[rVV10] BeMg₃C₈ [Immm, No. 71] (remark: doubtful): hole mass (harmonic mean over directions) = 1.762 m_e